compound	symmetry	case	functional	result	measured
Rb₃Nb₂V₃O₁₄	P31m, #157	-	hybrid DFT (HSE06)	theoretical lowest direct bandgap 3.89 eV	-
CuGe₂O₅(OH)	Pmn2₁, #31	-	r²SCAN+rVV10	atomic volume 8.6 Å3/atom	-
Mg₂NbN₃	C2/c, #15	-	hybrid DFT (HSE06)	atomic volume 12.2 Å3/atom	-
CsCl-type FeAl(110) surface	-	4.1 Å film	PET-OMat-S (machine-learned potential)	surface energy σ 1.66 J m-2	-
Ta₄MoC₅	I4/m, #87	-	DFT (r2SCAN)	ρ_calc 13.31 g/cm^3; formation energy with respect to competing phases 57 meV per atom; atomization energy per atom 8.08 eV atom⁻¹; density of states at the Fermi energy 0.32 per eV per atom	-
Sm₂Rh₂In	P4/mbm, #127	-	DFT (r2SCAN)	E_form -0.79 eV atom⁻¹	-
Ni2GeSi	Pmm2	-	DFT (PBE)	density of states within about 0.2 eV of the Fermi energy 0.296 states/eV per atom; avg. Fermi velocity vF 5.901 10⁵ m/s	-
CaMnPH	P4/nmm, #129	-	DFT (r2SCAN)	ρ_calc 3.34 g/cm^3; formation energy with respect to competing phases -85 meV per atom; atomization energy per atom 3.67 eV atom⁻¹	-
InP	-	+1% biaxial strain in the (110) plane	PBE0@PBE	theoretical direct band gap 1.817 eV	InP (F-43m): band gap = 1.3 eV (p-type)
Sr₂Zn₂Sb₃As	I4mm, #107	-	r²SCAN+rVV10	formation energy with respect to competing phases 26 meV per atom; density of states at the Fermi energy 0.11 per eV per atom	-
Mn₇Fe₂Sb₈	P3m1, #156	-	DFT (r2SCAN)	E_form -0.12 eV atom⁻¹	-
SrAlPbH	P3m1, #156	-	r²SCAN with spin-orbit coupling	spin splitting at the top of the valence band with the r2SCAN meta-GGA 0.000 meV; r2SCAN Rashba coefficient αR at the valence band maximum 0.04 eV Å; r²SCAN spin-splitting energy ΔE at the CBM 10 meV; r2SCAN VBM valley splitting 0.000 meV	-